DFT results

Compound; Space group; Method; Result
Pd₂PtCd₂O₈; C2/m; WC; cell volume V (Z = 2) 326.5 Å³
WMoIrAl; Pmmm; PBEsol; "cell volume V 58.62 Å³; number of atoms in the cell 4"
Zn₄HfSiO₈; I4̄; LDA; "cell volume V 332.2 Å³; number of formula units Z 2"
Nb4TiMo3; P4/mmm; N12; cell volume V (8 atoms) 132.7 Å³
Sn₂Te₃; Pnma; rev-vdW-DF2; "cell volume V 643.5 Å³; number of formula units Z 4"
CsAuAgCl3; Ama2; PBE; "cell volume V 838.7 Å³; number of atoms in the cell 24"
SrAuAs; P63/mmc; HISS; "cell volume V 147.3 Å³; number of formula units Z 2; volume per atom 24.55 Å³"
AuSn₂Sb; R3̄m; MACE-MPA-0 (machine-learned potential); "cell volume V (hexagonal axes) 317.5 Å³; number of formula units Z 3"
Pd₈Zn₂Se; Immm; r2SCAN; cell volume V (Z = 2) 335.9 Å³
CrFeCoGe; F4̄3m; PET-OMat-S (machine-learned potential); cell volume V (16 atoms) 193.1 Å³
CsKScBiTe₄; P2/m; r2SCAN; "cell volume V 296.7 Å³; number of atoms in the cell 8"
MgZr; P3̄m1; HSE06; "cell volume V 93.85 Å³; number of formula units Z 2"